Calculated properties

LaCu2 on top of 6H-SiC (000-1) by r2SCAN -> specific interface energy γ_i 1.21 J m⁻²
Y3Mg3PtCuZn (space group P-6) by r2SCAN -> atomic volume 22 Å^3/atom
NaPtRhO4 (space group Imma) by r²SCAN shifted to the HSE06 gap -> direct optical absorption onset E_onset at 1 μm⁻¹ 2.93 eV, computed excess of the optical onset over the energy gap 0.09 eV, direct optical absorption onset E_onset at 10 μm⁻¹ 3.18 eV, linear absorption coefficient (direct transitions, 589 nm) 0.00 per μm, limiting efficiency of a 0.5-micrometre-thick solar cell based on the direct absorption spectrum 5.4 %
Sc6C2NS2 (space group C2/m) by r2SCAN -> partial DOS of Sc 3d states at E_F per eV and Sc atom 0.42, partial DOS of C 2p states at E_F per eV and C atom 0.044, partial DOS of N 2p states at E_F per eV and N atom 0.020, partial DOS of S 3p states at E_F per eV and S atom 0.033
LaRhP (space group P63/mmc) by WC -> atomic volume 20 Å^3/atom
a-Ta25.6Zr3.5O70.9 by r²SCAN+rVV10 (remark: a learned potential made the glass) -> material density 7.349 g/cm³, elastic modulus 95.204 GPa, mean cationic coordination number ⟨CN⟩ 5.718, average bond length d_avg 1.977 angstrom, energy of formation ΔE_f -3.083 eV per atom
LiLa3B2O8 (space group P-3m1) by r2SCAN -> ΔE_hull 12 meV per atom, E_coh 6.73 eV per atom, D_calc 6.16 g/cm³
Nb4GaSi (space group I422) by HSE06 -> lowest optical-branch frequency at the BZ center (negative for an imaginary mode) 131.5 1/cm